Simulation summary

According to r²SCAN, La2AlO3N in No. 63 has a magnetic moment of 0.0 μB per atom. According to r²SCAN, Cs2CrO4 in No. 164 has a magnetic moment of 0.0 μB per atom. According to r2SCAN+rVV10, Cs2InAsCl6 in Fm-3m has a magnetic moment of 0.0 μB per atom. According to GGA-PBE, Ba2NdBiO6 in No. 14 (remark: 4f moments left out) has a magnetic moment of 0.0 μB per atom. According to r²SCAN, karrooite (MgTi2O5) in Cmcm has a magnetic moment of 0.0 μB per atom. At the r²SCAN level, YHSe in No. 129 shows a magnetic moment of 0.0 μB per atom. At the r2SCAN+rVV10 level, Al2SeS2 in No. 9 shows a magnetic moment of 0.0 μB per atom. According to r²SCAN, Sr2TiGeO6 in No. 123 has a magnetic moment of 0.0 μB per atom. At the r²SCAN level, Zn3SnO2N2 in No. 6 shows a magnetic moment of 0.0 μB per atom. At the r2SCAN+rVV10 level, PtSnTe in No. 29 shows a magnetic moment of 0.0 μB per atom. At the r2SCAN+rVV10 level, NbHSe2 in No. 160 shows a magnetic moment of 0.0 μB per atom. According to r²SCAN, Y2Ir3Ge5 in No. 72 has a magnetic moment of 0.0 μB per atom. According to r²SCAN, LuRu2In in Fm-3m has a magnetic moment of 0.1 μB per atom. According to BEEF-vdW, CsLi3Bi2 in No. 194 has a magnetic moment of 0.0 μB per atom. At the r2SCAN+rVV10 level, Lu2Mn3Se6 in No. 21 shows a magnetic moment of 0.5 μB per atom. At the r²SCAN level, tetragonal perovskite NaTaO3 shows a magnetic moment of 0.0 μB per atom. According to r2SCAN+rVV10, SrZn2Sb2 in No. 164 has a magnetic moment of 0.0 μB per atom. According to r²SCAN, NaCaBO3 in P63/m has a magnetic moment of 0.0 μB per atom. According to r²SCAN, NiCuAl2 in No. 123 has a magnetic moment of 0.0 μB per atom. At the r2SCAN+rVV10 level, Cs2LiVO4 in No. 36 shows a magnetic moment of 0.0 μB per atom. According to r²SCAN, CuSiBO4 in No. 82 has a magnetic moment of 0.0 μB per atom. According to PBE0, alpha-LiAlSiO4 in No. 146 has a magnetic moment of 0.0 μB per atom. At the r2SCAN+rVV10 level, Bi2GaAlO6 in No. 6 shows a magnetic moment of 0.0 μB per atom. According to r²SCAN, Mn2Co3NiSi2 in No. 160 has a magnetic moment of 1.4 μB per atom. According to r2SCAN+U, Cs3CoFeO5 in No. 40 has a magnetic moment of 0.0 μB per atom. At the r²SCAN level, TcAl3B8 in Fmmm shows a magnetic moment of 0.0 μB per atom. At the r²SCAN level, PaUAs4 in No. 51 shows a magnetic moment of 0.0 μB per atom. According to r2SCAN+rVV10, Cs4Sn5 in No. 79 has a magnetic moment of 0.0 μB per atom. According to r²SCAN, Li2C3Se in No. 164 has a magnetic moment of 0.0 μB per atom. At the r²SCAN level, BaAl2H2 in No. 164 shows a magnetic moment of 0.0 μB per atom. According to r²SCAN, MoH2 in No. 225 has a magnetic moment of 0.0 μB per atom. At the r2SCAN+rVV10 level, Cd2ZnTe3 in No. 36 shows a magnetic moment of 0.0 μB per atom.